Computed values

| compound | space group | theory | Cl 3p electron count per atom (filled states) | mean energy of the filled chlorine 3p states measured from the valence band edge [eV] |
|---|---|---|---|---|
| Cs2YbCl4 | I4/mmm | r²SCAN+rVV10 | 5.6 | -5.83 |